crystal & symmetry & method & result \\
\hline
rhombohedral Rb$_{3}$AgS$_{2}$ & R$\bar{3}$c & r2SCAN+SOC & valence-band spin splitting Δ$_{v}$ 0.00 meV; valence-band spin-splitting strength α$_{v}$ 0.00 eV Å; energy separation of the spin-split conduction bands 0.00 meV; spin-splitting parameter α of the conduction band 0.00 eV Å \\
monoclinic AgAlP$_{2}$O$_{7}$ & P2$_{1}$/c & r2SCAN+SOC & valence-band spin splitting Δ$_{v}$ 0.00 meV; valence-band spin-splitting strength α$_{v}$ 0.00 eV Å; energy separation of the spin-split conduction bands 0.00 meV; spin-splitting parameter α of the conduction band 0.00 eV Å \\
RbWAsO6 & P312 & r2SCAN+SOC & valence-band spin splitting Δ$_{v}$ 61 meV; energy separation of the spin-split conduction bands 0.00 meV; spin-splitting parameter α of the conduction band 0.06 eV Å \\
monoclinic IrBiP & P2$_{1}$/c & r2SCAN+SOC & valence-band spin splitting Δ$_{v}$ 0.00 meV; valence-band spin-splitting strength α$_{v}$ 0.00 eV Å; energy separation of the spin-split conduction bands 0.00 meV; spin-splitting parameter α of the conduction band 0.00 eV Å \\
trigonal CsAsTeO$_{6}$ & P312 & r2SCAN+SOC & valence-band spin splitting Δ$_{v}$ 1 meV; energy separation of the spin-split conduction bands 0.00 meV \\
monoclinic Cs$_{2}$ZnO$_{2}$ & P2$_{1}$/c & r2SCAN+SOC & valence-band spin splitting Δ$_{v}$ 0.00 meV; valence-band spin-splitting strength α$_{v}$ 0.00 eV Å; energy separation of the spin-split conduction bands 0.00 meV; spin-splitting parameter α of the conduction band 0.00 eV Å \\
trigonal NaAcBe$_{2}$H$_{8}$ & P$\bar{3}$ & r2SCAN+SOC & valence-band spin splitting Δ$_{v}$ 0.00 meV; valence-band spin-splitting strength α$_{v}$ 0.00 eV Å; energy separation of the spin-split conduction bands 0.00 meV; spin-splitting parameter α of the conduction band 0.00 eV Å \\
monoclinic hafnium dichloride (HfCl$_{2}$) & P2$_{1}$/m & r2SCAN+SOC & valence-band spin splitting Δ$_{v}$ 0.00 meV; valence-band spin-splitting strength α$_{v}$ 0.00 eV Å; energy separation of the spin-split conduction bands 0.00 meV; spin-splitting parameter α of the conduction band 0.00 eV Å \\
orthorhombic barium titanium sulfide (BaTiS$_{3}$) & Pnma & r2SCAN+SOC & valence-band spin splitting Δ$_{v}$ 0.00 meV; valence-band spin-splitting strength α$_{v}$ 0.00 eV Å; energy separation of the spin-split conduction bands 0.00 meV; spin-splitting parameter α of the conduction band 0.00 eV Å \\
monoclinic Na$_{3}$Ca$_{2}$TaS$_{6}$ & C2/m & r2SCAN+SOC & valence-band spin splitting Δ$_{v}$ 0.00 meV; valence-band spin-splitting strength α$_{v}$ 0.00 eV Å; energy separation of the spin-split conduction bands 0.00 meV; spin-splitting parameter α of the conduction band 0.00 eV Å \\
triclinic C$_{13}$H$_{15}$FN$_{2}$O$_{3}$ & P$\bar{1}$ & r2SCAN+SOC & valence-band spin splitting Δ$_{v}$ 0.00 meV; valence-band spin-splitting strength α$_{v}$ 0.00 eV Å; energy separation of the spin-split conduction bands 0.00 meV; spin-splitting parameter α of the conduction band 0.00 eV Å \\
orthorhombic thallium bromide & - & r2SCAN+SOC & valence-band spin splitting Δ$_{v}$ 0.00 meV; valence-band spin-splitting strength α$_{v}$ 0.00 eV Å; energy separation of the spin-split conduction bands 0.00 meV; spin-splitting parameter α of the conduction band 0.00 eV Å \\
Ra2Cu2O3 & C2/m & r2SCAN+SOC & valence-band spin splitting Δ$_{v}$ 0.00 meV; valence-band spin-splitting strength α$_{v}$ 0.00 eV Å; energy separation of the spin-split conduction bands 0.00 meV; spin-splitting parameter α of the conduction band 0.00 eV Å \\
monoclinic lithium triflate (LiCSO$_{3}$F$_{3}$) & P2$_{1}$/c & r2SCAN+SOC & valence-band spin splitting Δ$_{v}$ 0.00 meV; valence-band spin-splitting strength α$_{v}$ 0.00 eV Å; energy separation of the spin-split conduction bands 0.00 meV; spin-splitting parameter α of the conduction band 0.00 eV Å \\
monoclinic K$_{2}$CdZrSe$_{4}$ & P2/m & r2SCAN+SOC & valence-band spin splitting Δ$_{v}$ 0.00 meV; valence-band spin-splitting strength α$_{v}$ 0.00 eV Å; energy separation of the spin-split conduction bands 0.00 meV; spin-splitting parameter α of the conduction band 0.00 eV Å \\
Cs2KScBr6 & Fm-3m & r2SCAN+SOC & valence-band spin splitting Δ$_{v}$ 0.00 meV; valence-band spin-splitting strength α$_{v}$ 0.00 eV Å; energy separation of the spin-split conduction bands 0.00 meV; spin-splitting parameter α of the conduction band 0.00 eV Å \\